DFT (PBEsol) gives Ir5Co [No. 123] a lowest optical phonon at the zone centre (negative if imaginary) of 84.41 cm⁻¹.
MACE-MPA-0+D3(BJ) (machine-learned potential) predicts that Mg2Al2S3Te2 [P-3m1] (-2.4% biaxial strain in the (0001) plane) has a lowest optical phonon at the zone centre (negative if imaginary) of 30.90 cm⁻¹.
PET-OMAD-S (machine-learned potential) gives Mg2ScSn [P4/mmm] (at 2 GPa) a lowest optical phonon at the zone centre (negative if imaginary) of 151.6 cm⁻¹.
MACE-MPA-0 (machine-learned potential) gives ZnRh2Si [No. 123] a lowest optical phonon at the zone centre (negative if imaginary) of 97.80 cm⁻¹.
r2SCAN+rVV10 gives PbAs2S4 [No. 166] a lowest optical phonon at the zone centre (negative if imaginary) of -59.40 cm⁻¹.
DFT (r2SCAN) predicts that ScCaSeS [No. 160] has a lowest optical phonon at the zone centre (negative if imaginary) of 173.8 cm⁻¹.
DFT (PBEsol) predicts that ScIn2N3 [P-3m1] (-0.5% biaxial strain in the (0001) plane) has a lowest optical phonon at the zone centre (negative if imaginary) of 108.0 cm⁻¹, a mean lattice thermal conductivity at 300 K of 11.44 W/(m K), a lattice thermal conductivity across the c axis at 300 K of 11.96 W/(m K), a lattice thermal conductivity along the c axis at 300 K of 10.39 W/(m K) and a mean lattice thermal conductivity at 300 K with a single isotope of each element of 11.45 W/(m K).
DFT (r2SCAN) predicts that Ni5Ge [No. 65] has a lowest optical phonon at the zone centre (negative if imaginary) of 165.7 cm⁻¹.